According to r2SCAN+rVV10 with dielectric-dependent hybrid r2SCAN band edges, tetragonal InGaP2(112) [zincblende (110)] with a cubic gallium arsenide (110) overlayer, coincidence cell 2 (remark: not checked against measurements) has a valence band offset Ev(GaAs) − Ev(InGaP2) of 0.38 eV and a conduction band offset Ec(GaAs) − Ec(InGaP2) of -0.16 eV. When the interface of Ga0.5In0.5P with GaAs is measured, the valence band offset is 262 meV, or 0.262 eV (GaAs's edge is the higher, film, lattice-matched, from band gap difference of 483 meV minus measured conduction band offset, infrared intersubband absorption). When the interface of GaAs with Ga0.5In0.5P is measured, the conduction band offset is 0.03 eV (Ga0.5In0.5P's edge is the higher, lattice-matched). At the r2SCAN+rVV10 with HSE06 band edges level, tetragonal Ga2AsP(100) [zincblende (110)] with a cubic SiGe(110) overlayer, coincidence cell 3 (remark: this method missed its lab check) shows a valence band offset Ev(SiGe) − Ev(Ga2AsP) of 0.46 eV and a conduction band offset Ec(SiGe) − Ec(Ga2AsP) of -0.30 eV. At the r2SCAN+rVV10 with HSE06 band edges level, tetragonal copper indium sulfide (110) with an orthorhombic yttrium fluoride (010) overlayer shows a valence band offset Ev(YF3) − Ev(CuInS2) of -5.35 eV and a conduction band offset Ec(YF3) − Ec(CuInS2) of 3.78 eV. At the r2SCAN+rVV10 with HSE06 band edges level, rhombohedral LiRhO2(10-14) with a tetragonal AlInP2(100) [zincblende (110)] overlayer shows a valence band offset Ev(AlInP2) − Ev(LiRhO2) of 0.344 eV and a conduction band offset Ec(AlInP2) − Ec(LiRhO2) of -0.851 eV. At the r2SCAN+rVV10 with HSE06 band edges level, P4/nmm BaZrN2(001) on P3121 Se(10-10) shows a valence band offset Ev(BaZrN2) − Ev(Se) of -0.216 eV and a conduction band offset Ec(BaZrN2) − Ec(Se) of 0.193 eV. According to r2SCAN+rVV10 with HSE06 band edges, monoclinic yttrium tantalate (001) with an orthorhombic dicalcium silicate (010) overlayer has a valence band offset Ev(Ca2SiO4) − Ev(YTaO4) of 1.23 eV and a conduction band offset Ec(Ca2SiO4) − Ec(YTaO4) of 1.52 eV. At the r2SCAN+rVV10 with HSE06 band edges level, orthorhombic strontium hafnate (101) with a cubic iridium triphosphide (100) overlayer shows a valence band offset Ev(IrP3) − Ev(SrHfO3) of 3.25 eV and a conduction band offset Ec(IrP3) − Ec(SrHfO3) of -1.80 eV. At the r2SCAN+rVV10 with dielectric-dependent hybrid r2SCAN band edges level, tetragonal copper aluminum diselenide (110) with a cubic aluminum phosphide (110) overlayer shows a valence band offset Ev(AlP) − Ev(CuAlSe2) of -0.45 eV. At the r2SCAN+rVV10 with HSE06 band edges level, cubic praseodymium nitride (100) with a rhombohedral RbTmS2(10-11) overlayer, coincidence cell 2 (remark: 4f levels left out) shows a valence band offset Ev(RbTmS2) − Ev(PrN) of -2.32 eV and a conduction band offset Ec(RbTmS2) − Ec(PrN) of 0.445 eV. At the HSE06 hybrid DFT level, cubic silicon(110) with a tetragonal copper aluminum disulfide (110) overlayer, coincidence cell 2 (remark: not checked against measurements) shows a valence band offset Ev(CuAlS2) − Ev(Si) of -1.19 eV and a conduction band offset Ec(CuAlS2) − Ec(Si) of 0.81 eV. According to r2SCAN+rVV10 with HSE06 band edges, Fm-3m CdO(100) on P-3m1 ZrSe2(0001) has a valence band offset Ev(CdO) − Ev(ZrSe2) of -0.244 eV and a conduction band offset Ec(CdO) − Ec(ZrSe2) of -0.211 eV. At the r2SCAN+rVV10 with HSE06 band edges level, I4/mmm Ca4Sb2O(001) on P42/mnm SnO2(110) shows a valence band offset Ev(Ca4Sb2O) − Ev(SnO2) of 3.73 eV and a conduction band offset Ec(Ca4Sb2O) − Ec(SnO2) of 2.24 eV. At the r2SCAN+rVV10 with HSE06 band edges level, Cmcm SnSe(010) on R-3m B6O(10-11) shows a valence band offset Ev(SnSe) − Ev(B6O) of 0.81 eV and a conduction band offset Ec(SnSe) − Ec(B6O) of -1.51 eV. At the r2SCAN+rVV10 with HSE06 band edges level, PbFCl-type lanthanum fluorosulfide (001) with a tetragonal strontium orthotitanate (001) overlayer shows a valence band offset Ev(Sr2TiO4) − Ev(LaSF) of -0.661 eV and a conduction band offset Ec(Sr2TiO4) − Ec(LaSF) of 0.520 eV. According to r2SCAN+rVV10 with HSE06 band edges, cubic beryllium sulfide (100) with a cubic calcium oxide (100) overlayer has a valence band offset Ev(CaO) − Ev(BeS) of -1.55 eV and a conduction band offset Ec(CaO) − Ec(BeS) of -0.316 eV. According to r2SCAN+rVV10 with HSE06 band edges, tetragonal palladium sulfide (100) with a zinc-blende aluminum antimonide (110) overlayer has a valence band offset Ev(AlSb) − Ev(PdS) of 0.29 eV and a conduction band offset Ec(AlSb) − Ec(PdS) of 0.96 eV. At the r2SCAN+rVV10 with HSE06 band edges level, R-3m GeSb2Te4(0001) on I4/mcm KInTe2(100) shows a valence band offset Ev(GeSb2Te4) − Ev(KInTe2) of 1.05 eV and a conduction band offset Ec(GeSb2Te4) − Ec(KInTe2) of -0.327 eV. At the r2SCAN+rVV10 with HSE06 band edges level, tetragonal barium ditelluride (112) with a rhombohedral RbHoS2(0001) overlayer (remark: 4f levels left out) shows a valence band offset Ev(RbHoS2) − Ev(BaTe2) of 0.53 eV and a conduction band offset Ec(RbHoS2) − Ec(BaTe2) of 2.61 eV. According to r2SCAN+rVV10 with HSE06 band edges, cubic silicon(110) with a gallium selenide (0001) (P63/mmc) overlayer, coincidence cell 4 has a valence band offset Ev(GaSe) − Ev(Si) of -0.223 eV and a conduction band offset Ec(GaSe) − Ec(Si) of 0.455 eV. Experiment gives the interface of Si with GaSe a valence band offset of 0.74 eV (in size, amorphous Si on cleaved GaSe, photoemission) and a conduction band offset of 0.2 eV (GaSe's edge is the higher, amorphous Si on cleaved GaSe, photoemission). At the r2SCAN+rVV10 with HSE06 band edges level, indium monoselenide (0001) (P-6m2) with an orthorhombic La2TiO5(001) overlayer shows a valence band offset Ev(La2TiO5) − Ev(InSe) of 0.510 eV and a conduction band offset Ec(La2TiO5) − Ec(InSe) of 4.50 eV. According to r2SCAN+rVV10 with HSE06 band edges, zircon-type hafnium silicate (101) with a hexagonal calcium monophosphide (10-10) overlayer has a valence band offset Ev(CaP) − Ev(HfSiO4) of 4.43 eV and a conduction band offset Ec(CaP) − Ec(HfSiO4) of -1.84 eV. According to r2SCAN+rVV10 with HSE06 band edges, fluorite calcium fluoride (110) with a cubic cadmium telluride (110) overlayer has a valence band offset Ev(CdTe) − Ev(CaF2) of 4.80 eV and a conduction band offset Ec(CdTe) − Ec(CaF2) of -3.40 eV. According to HSE06 hybrid DFT, tetragonal copper indium diselenide (103) with a chalcopyrite copper aluminum ditelluride (103) overlayer, coincidence cell 2 (remark: not checked against measurements) has a valence band offset Ev(CuAlTe2) − Ev(CuInSe2) of 0.38 eV and a conduction band offset Ec(CuAlTe2) − Ec(CuInSe2) of 1.75 eV. At the r2SCAN+rVV10 with HSE06 band edges level, PbFCl-type barium hydride chloride (001) with a rhombohedral SrNiF6(10-10) overlayer shows a valence band offset Ev(SrNiF6) − Ev(BaHCl) of -2.83 eV and a conduction band offset Ec(SrNiF6) − Ec(BaHCl) of -3.43 eV. According to r2SCAN+rVV10 with HSE06 band edges, cubic lead titanate (110) with a cubic indium antimonide (110) overlayer has a valence band offset Ev(InSb) − Ev(PbTiO3) of 2.29 eV and a conduction band offset Ec(InSb) − Ec(PbTiO3) of -0.33 eV. According to r2SCAN+rVV10 with HSE06 band edges, hexagonal tungsten disulfide (0001) with a trigonal CaCd2As2(0001) overlayer has a valence band offset Ev(CaCd2As2) − Ev(WS2) of 1.04 eV and a conduction band offset Ec(CaCd2As2) − Ec(WS2) of 0.44 eV. According to r2SCAN+rVV10 with HSE06 band edges, orthorhombic tetraindium tritelluride (010) with a cubic lead selenide (100) overlayer has a valence band offset Ev(PbSe) − Ev(In4Te3) of -0.283 eV and a conduction band offset Ec(PbSe) − Ec(In4Te3) of -0.439 eV. At the HSE06 hybrid DFT level, tetragonal Ga2AsP(112) [zincblende (110)] with a cubic silicon(110) overlayer, coincidence cell 2 (remark: not checked against measurements) shows a valence band offset Ev(Si) − Ev(Ga2AsP) of 0.00 eV and a conduction band offset Ec(Si) − Ec(Ga2AsP) of -0.64 eV. At the r2SCAN+rVV10 with HSE06 band edges level, cubic potassium hexachloropalladate(IV) (111) with a trigonal CaIr2P2(0001) overlayer shows a valence band offset Ev(CaIr2P2) − Ev(K2PdCl6) of 1.60 eV and a conduction band offset Ec(CaIr2P2) − Ec(K2PdCl6) of 0.13 eV. At the r2SCAN+rVV10 with HSE06 band edges level, I41/amd CaCrO4(101) on P4mm BaTiO3(110) shows a valence band offset Ev(CaCrO4) − Ev(BaTiO3) of -1.78 eV and a conduction band offset Ec(CaCrO4) − Ec(BaTiO3) of -1.51 eV. According to HSE06 hybrid DFT, Fd-3m Ge(110) on I-42d ZnSnAs2(110) (remark: not checked against measurements) has a valence band offset Ev(Ge) − Ev(ZnSnAs2) of 0.43 eV and a conduction band offset Ec(Ge) − Ec(ZnSnAs2) of 0.48 eV. At the r2SCAN+rVV10 with HSE06 band edges level, orthorhombic ruthenium diantimonide (010) with a cubic sodium chloride (100) overlayer shows a valence band offset Ev(NaCl) − Ev(RuSb2) of -2.43 eV and a conduction band offset Ec(NaCl) − Ec(RuSb2) of 3.74 eV.